Computed values

Bi3Sb [R3m]; PBEsol+D3(BJ); volume of the conventional unit cell (hexagonal axes): 386.5 Å³; number of formula units Z: 3
tetragonal Ba2Sr2As2O [I4/mmm, tetragonal]; r²SCAN+rVV10; volume of the conventional unit cell: 409.9 Å³; number of formula units Z: 2; volume per atom: 29.28 Å³
tetragonal Al5P2AsSb2 [I-4m2, tetragonal]; HISS; unit cell volume: 480.0 Å³; number of atoms in the cell: 20
tetragonal LiCuO [I4/mmm, tetragonal]; DFT-r2SCAN; cell volume V (24 atoms): 271.4 Å³
triclinic Ag2Al2STe3 [P1, triclinic]; PET-OMAD-S+D3(BJ) (machine-learned potential); unit cell volume: 207.5 Å³; number of formula units Z: 1
rhombohedral Sr2PbAl3Ge3H3 [R3, rhombohedral]; DFT-r2SCAN; unit cell volume (hexagonal axes): 704.6 Å³; number of atoms in the cell: 36
tetragonal Sr4ZnCdSi4O2S12 [P-4, tetragonal]; DFT-HSE06; cell volume V (24 atoms): 555.1 Å³
orthorhombic Sc3TaB6 [Amm2, orthorhombic]; DFT-r2SCAN; unit cell volume (20 atoms): 216.8 Å³
hexagonal CuZnAs [P63mc, hexagonal]; DFT-HSE06; unit cell volume: 108.9 Å³; number of atoms in the cell: 6
cubic ErOs2 [Fd-3m, cubic]; PET-OMat-S (machine-learned potential); cell volume V (Z = 8): 430.7 Å³; volume per atom: 17.95 Å³
Ag2ZnGeS4 [Pmn21]; DFT-r2SCAN; conventional cell volume (Z = 2): 343.5 Å³
monoclinic GeSi3C6 [Cm, monoclinic]; HSEsol; cell volume V (20 atoms): 190.6 Å³
rhombohedral Ag6HgF12 [R-3, rhombohedral]; DFT-r2SCAN; unit cell volume (hexagonal axes, Z = 3): 859.0 Å³; volume per atom: 15.07 Å³
tetragonal Ta3Mo5 [P4/mmm, tetragonal]; AM05; cell volume V (8 atoms): 128.1 Å³
monoclinic CoCd2O3 [Cc, monoclinic]; DFT-r2SCAN (remark: not the ground state); unit cell volume (Z = 4): 349.7 Å³
hexagonal KCsS [P63/mmc, hexagonal]; WC; cell volume V: 202.6 Å³; number of formula units Z: 2; volume per atom: 33.77 Å³